First-principles data

crystal; symmetry; functional; result
Pd₂Fe₂Zr₃As₄; No. 6; r2SCAN; "Zr 4d projected DOS at the Fermi level (states/eV per Zr atom) 0.28; Fe 3d projected DOS at the Fermi level (states/eV per Fe atom) 0.27; Pd 4d projected DOS at the Fermi level (states/eV per Pd atom) 0.087; As 4s projected DOS at the Fermi level (states/eV per As atom) 0.004; As 4p projected DOS at the Fermi level (states/eV per As atom) 0.065"
BiAl₂Pd₉; No. 123; r2SCAN; "Pd 4d projected DOS at the Fermi level (states/eV per Pd atom) 0.64; Al 3p projected DOS at the Fermi level (states/eV per Al atom) 0.16; Bi 6s projected DOS at the Fermi level (states/eV per Bi atom) 0.020; Bi 6p projected DOS at the Fermi level (states/eV per Bi atom) 0.27"
Al₂PdTi₃C; No. 227; r2SCAN; "Ti 3d projected DOS at the Fermi level (states/eV per Ti atom) 1.54; Pd 4d projected DOS at the Fermi level (states/eV per Pd atom) 0.24; Al 3p projected DOS at the Fermi level (states/eV per Al atom) 0.50; C 2p projected DOS at the Fermi level (states/eV per C atom) 0.060"
GaZnPtCo; No. 216; r2SCAN; "Co 3d projected DOS at the Fermi level (states/eV per Co atom) 0.31; Pt 5d projected DOS at the Fermi level (states/eV per Pt atom) 0.13; Zn 3d projected DOS at the Fermi level (states/eV per Zn atom) 0.011; Ga 4s projected DOS at the Fermi level (states/eV per Ga atom) 0.036; Ga 4p projected DOS at the Fermi level (states/eV per Ga atom) 0.20"
Zn₂Pd₂ZrMg; No. 164; r2SCAN; "Zr 4d projected DOS at the Fermi level (states/eV per Zr atom) 1.76; Pd 4d projected DOS at the Fermi level (states/eV per Pd atom) 0.25; Zn 3d projected DOS at the Fermi level (states/eV per Zn atom) 0.011"
Ga₈Pd₂Ir; No. 12; r2SCAN; "Ir 5d projected DOS at the Fermi level (states/eV per Ir atom) 0.33; Pd 4d projected DOS at the Fermi level (states/eV per Pd atom) 0.22; Ga 4s projected DOS at the Fermi level (states/eV per Ga atom) 0.062; Ga 4p projected DOS at the Fermi level (states/eV per Ga atom) 0.25"
Ag₂PdMg₃Y₃; No. 189; r2SCAN; "Y 4d projected DOS at the Fermi level (states/eV per Y atom) 1.68; Pd 4d projected DOS at the Fermi level (states/eV per Pd atom) 0.21; Ag 4d projected DOS at the Fermi level (states/eV per Ag atom) 0.058"
NiCoFe₄; No. 12; r2SCAN; "Fe 3d projected DOS at the Fermi level (states/eV per Fe atom) 0.66; Co 3d projected DOS at the Fermi level (states/eV per Co atom) 0.23; Ni 3d projected DOS at the Fermi level (states/eV per Ni atom) 0.84"
SnCaS₂F; No. 129; r²SCAN+rVV10; "Ca 3d projected DOS at the Fermi level (states/eV per Ca atom) 0.006; Sn 5s projected DOS at the Fermi level (states/eV per Sn atom) 0.18; Sn 5p projected DOS at the Fermi level (states/eV per Sn atom) 0.13; S 3p projected DOS at the Fermi level (states/eV per S atom) 0.13; F 2p projected DOS at the Fermi level (states/eV per F atom) 0.003"
HfTiMoZn; P4mm; r2SCAN; "Hf 5d projected DOS at the Fermi level (states/eV per Hf atom) 0.80; Ti 3d projected DOS at the Fermi level (states/eV per Ti atom) 1.05; Mo 4d projected DOS at the Fermi level (states/eV per Mo atom) 0.76; Zn 3d projected DOS at the Fermi level (states/eV per Zn atom) 0.020"
NpC; R-3m; r2SCAN; "Np 6d projected DOS at the Fermi level (states/eV per Np atom) 0.20; Np 5f projected DOS at the Fermi level (states/eV per Np atom) 0.83; C 2p projected DOS at the Fermi level (states/eV per C atom) 0.25"
CrY₃C₃; No. 63; r2SCAN; "Y 4d projected DOS at the Fermi level (states/eV per Y atom) 0.48; Cr 3d projected DOS at the Fermi level (states/eV per Cr atom) 0.42; C 2p projected DOS at the Fermi level (states/eV per C atom) 0.066"
Ag3Zn2; Immm; r2SCAN; "Ag 4d projected DOS at the Fermi level (states/eV per Ag atom) 0.038; Zn 3d projected DOS at the Fermi level (states/eV per Zn atom) 0.004"
La3Ni2Sn3; Cmcm; r2SCAN; "La 5d projected DOS at the Fermi level (states/eV per La atom) 0.47; La 4f projected DOS at the Fermi level (states/eV per La atom) 0.056; Ni 3d projected DOS at the Fermi level (states/eV per Ni atom) 0.39; Sn 5s projected DOS at the Fermi level (states/eV per Sn atom) 0.017; Sn 5p projected DOS at the Fermi level (states/eV per Sn atom) 0.24"
Ni₆Y₂La; No. 191; r2SCAN; "La 5d projected DOS at the Fermi level (states/eV per La atom) 0.39; La 4f projected DOS at the Fermi level (states/eV per La atom) 0.030; Y 4d projected DOS at the Fermi level (states/eV per Y atom) 0.39; Ni 3d projected DOS at the Fermi level (states/eV per Ni atom) 0.26"
Cr₂YO₆; No. 162; r²SCAN+U; "Y 4d projected DOS at the Fermi level (states/eV per Y atom) 0.055; Cr 3d projected DOS at the Fermi level (states/eV per Cr atom) 0.61; O 2p projected DOS at the Fermi level (states/eV per O atom) 0.20"
Al₄MnCr; No. 123; r2SCAN; "Cr 3d projected DOS at the Fermi level (states/eV per Cr atom) 0.40; Mn 3d projected DOS at the Fermi level (states/eV per Mn atom) 0.57; Al 3p projected DOS at the Fermi level (states/eV per Al atom) 0.13"
Ba7Tl3O2; Cmmm; r2SCAN; "Ba 5d projected DOS at the Fermi level (states/eV per Ba atom) 0.41; Tl 6s projected DOS at the Fermi level (states/eV per Tl atom) 0.015; Tl 6p projected DOS at the Fermi level (states/eV per Tl atom) 1.00; O 2p projected DOS at the Fermi level (states/eV per O atom) 0.011"
AlNi₈B₂; No. 12; r2SCAN; "Ni 3d projected DOS at the Fermi level (states/eV per Ni atom) 0.66; Al 3p projected DOS at the Fermi level (states/eV per Al atom) 0.20; B 2p projected DOS at the Fermi level (states/eV per B atom) 0.18"
Cr₄MoV₅; No. 123; r2SCAN; "V 3d projected DOS at the Fermi level (states/eV per V atom) 0.87; Mo 4d projected DOS at the Fermi level (states/eV per Mo atom) 0.51; Cr 3d projected DOS at the Fermi level (states/eV per Cr atom) 0.63"
FeNiIr2; I-4m2; r2SCAN; "Fe 3d projected DOS at the Fermi level (states/eV per Fe atom) 0.52; Ni 3d projected DOS at the Fermi level (states/eV per Ni atom) 0.59; Ir 5d projected DOS at the Fermi level (states/eV per Ir atom) 0.85"
Ca2Au7Zn2; C2/m; r2SCAN; "Ca 3d projected DOS at the Fermi level (states/eV per Ca atom) 0.36; Au 5d projected DOS at the Fermi level (states/eV per Au atom) 0.066; Zn 3d projected DOS at the Fermi level (states/eV per Zn atom) 0.008"
GaVNbC; No. 187; r2SCAN; "Nb 4d projected DOS at the Fermi level (states/eV per Nb atom) 0.49; V 3d projected DOS at the Fermi level (states/eV per V atom) 1.13; Ga 4s projected DOS at the Fermi level (states/eV per Ga atom) 0.004; Ga 4p projected DOS at the Fermi level (states/eV per Ga atom) 0.14; C 2p projected DOS at the Fermi level (states/eV per C atom) 0.052"
Al₇Pd₅Y; No. 44; r2SCAN; "Y 4d projected DOS at the Fermi level (states/eV per Y atom) 0.64; Pd 4d projected DOS at the Fermi level (states/eV per Pd atom) 0.24; Al 3p projected DOS at the Fermi level (states/eV per Al atom) 0.28"
Ni3MnSe8; R-3m; r²SCAN+rVV10; "Ni 3d projected DOS at the Fermi level (states/eV per Ni atom) 0.39; Mn 3d projected DOS at the Fermi level (states/eV per Mn atom) 0.15; Se 4p projected DOS at the Fermi level (states/eV per Se atom) 0.35"
Ga₃PdLa₂Ge₄; No. 115; r2SCAN; Ge 4p projected DOS at the Fermi level (states/eV per Ge atom) 0.24
RhTi₃Zr₂; No. 166; r2SCAN; "Zr 4d projected DOS at the Fermi level (states/eV per Zr atom) 0.79; Ti 3d projected DOS at the Fermi level (states/eV per Ti atom) 1.34; Rh 4d projected DOS at the Fermi level (states/eV per Rh atom) 0.16"
GaTa₂N; No. 194; r2SCAN; "Ta 5d projected DOS at the Fermi level (states/eV per Ta atom) 0.47; Ga 4s projected DOS at the Fermi level (states/eV per Ga atom) 0.042; Ga 4p projected DOS at the Fermi level (states/eV per Ga atom) 0.064; N 2p projected DOS at the Fermi level (states/eV per N atom) 0.086"
La5In2Te2; Cmce; r²SCAN+rVV10; "La 5d projected DOS at the Fermi level (states/eV per La atom) 1.02; La 4f projected DOS at the Fermi level (states/eV per La atom) 0.084; In 5s projected DOS at the Fermi level (states/eV per In atom) 0.010; In 5p projected DOS at the Fermi level (states/eV per In atom) 0.20; Te 5s projected DOS at the Fermi level (states/eV per Te atom) 0.008; Te 5p projected DOS at the Fermi level (states/eV per Te atom) 0.055"
Pt₄RhB₃; No. 9; r2SCAN; "Rh 4d projected DOS at the Fermi level (states/eV per Rh atom) 0.56; Pt 5d projected DOS at the Fermi level (states/eV per Pt atom) 0.20; B 2p projected DOS at the Fermi level (states/eV per B atom) 0.19"
NdB6; Pm-3m; r2SCAN; "Nd 5d projected DOS at the Fermi level (states/eV per Nd atom) 0.35; B 2p projected DOS at the Fermi level (states/eV per B atom) 0.056"
CuNi₂La; No. 166; r2SCAN; "La 5d projected DOS at the Fermi level (states/eV per La atom) 0.65; La 4f projected DOS at the Fermi level (states/eV per La atom) 0.078; Ni 3d projected DOS at the Fermi level (states/eV per Ni atom) 0.48; Cu 3d projected DOS at the Fermi level (states/eV per Cu atom) 0.13"